DFT results

According to SCAN, Sc2PdSi2 [P4/mbm] has a unit cell volume of 167.2 Å³ and a number of atoms in the cell of 10.
At the r2SCAN level, Pt4PdLa [P-6m2] shows a cell volume V of 111.5 Å³ and a number of formula units Z of 1.
According to rev-vdW-DF2, NbCrTe4 [P2/m] has a unit cell volume (Z = 1) of 156.7 Å³.
At the PBEsol level, rocksalt cadmium sulfide [Fm-3m] shows a volume of the conventional unit cell of 157.9 Å³ and a number of atoms in the cell of 8.
According to PBEsol, strontium peroxide (SrO2) [I4/mmm] has a unit cell volume (Z = 2) of 82.33 Å³.
According to PBEsol, CrNbB2 [Pm] has a conventional cell volume (Z = 1) of 38.97 Å³.
According to PBEsol, AlTi8 [I4/mmm] has a unit cell volume (Z = 2) of 296.7 Å³.
According to PBE+D3(BJ), Mo2S3Se [P3m1] has a volume of the conventional unit cell of 107.0 Å³ and a number of atoms in the cell of 6.
According to r2SCAN, Zn4MgSe4S [C2] has a cell volume V (20 atoms) of 454.2 Å³.
At the PET-OMat-S (machine-learned potential) level, WLi2OF5 [Cm] shows a cell volume V of 202.8 Å³ and a number of atoms in the cell of 18.
At the r2SCAN level, UNaN2 [R-3m] shows a unit cell volume (hexagonal axes, Z = 3) of 181.1 Å³ and a volume per atom of 15.09 Å³.
At the r2SCAN level, AlGa2In2P5 [F222] shows a unit cell volume (40 atoms) of 893.9 Å³.
At the r2SCAN level, CoTi4Ge [P4/mcc] shows a cell volume (Z = 2) of 187.3 Å³ and a volume per atom of 15.61 Å³.
At the r2SCAN level, Hf4CN3 [Cmmm] shows a unit cell volume of 187.6 Å³ and a number of atoms in the cell of 16.
According to PBEsol, calcium nitride (Ca3N2) [C2/m] has a cell volume V (Z = 6) of 503.4 Å³ and a volume per atom of 16.78 Å³.
According to LDA, Sn2MgO5 [Cmcm] has a conventional cell volume (Z = 4) of 407.6 Å³.
At the r2SCAN level, Zn17Y2 [R-3m] shows a volume of the conventional unit cell (hexagonal axes) of 880.6 Å³ and a number of formula units Z of 3.
At the r2SCAN+rVV10 level, InSiS3 [P-31m] shows a unit-cell volume of 218.1 Å³ and a number of atoms in the cell of 10.
At the r2SCAN level, Mn2Sc2CSi2 [I4/mmm] shows a unit-cell volume of 215.4 Å³ and a number of formula units Z of 2.
According to PET-OMAD-S+D3(BJ) (machine-learned potential), GaInTe3 [Cmc21] has a volume of the unit cell of 587.0 Å³ and a number of formula units Z of 4.
According to MS-B86bl, Sn3Cu2Sc [P6/mmm] has a cell volume (Z = 1) of 129.5 Å³ and a volume per atom of 21.58 Å³.
According to r2SCAN+rVV10, InZn3CuS5 [P1] has a conventional cell volume of 399.6 Å³ and a number of formula units Z of 2.
At the r2SCAN level, Y8SiSe4S3 [R-3m] shows a conventional cell volume (hexagonal axes) of 1108 Å³ and a number of formula units Z of 3.
According to LDA, Sn3Ge8Si [P3m1] has a volume of the conventional unit cell of 291.2 Å³ and a number of formula units Z of 1.
At the WC level, RbAu2PS4 [I222] shows a unit cell volume of 401.8 Å³, a number of atoms in the cell of 16 and a volume per atom of 25.11 Å³.
At the MACE-MPA-0+D3(BJ) (machine-learned potential) level, ZrHf3O8 [P-43m] shows a volume of the unit cell of 131.9 Å³, a number of atoms in the cell of 12 and a volume per atom of 10.99 Å³.
At the LDA level, Sn4PbSeTe4 [I4mm] shows a volume of the unit cell of 600.6 Å³ and a number of atoms in the cell of 20.
At the TM level, Zr2WCr2Mo [C2/m] shows a cell volume V (12 atoms) of 198.5 Å³.
At the PBEsol level, Ti2PbCaO6 [P4/mmm] shows a unit cell volume (10 atoms) of 117.1 Å³.
According to HSE06, scandium(III) telluride (Sc2Te3) [C2/m] has a unit cell volume (20 atoms) of 600.8 Å³.
At the PBEsol level, PtCoSi2 [Pmc21] shows a volume of the unit cell (Z = 2) of 104.5 Å³.
According to r2SCAN, ZnNi2Sc3 [P4/mmm] has a volume of the conventional unit cell of 99.11 Å³ and a number of atoms in the cell of 6.